Computed values

| formula | space group | case | theory | binding energy Eb of one inserted H atom [eV] | excess volume of the cell with one added H atom over the pristine cell [Å³] | H-induced change in net cell magnetic moment (one atom added) [μ_B] |
|---|---|---|---|---|---|---|
| HfTi4N5 | R-3m | interstitial H | DFT-r2SCAN | -1.92 | 2.9 | 0.00 |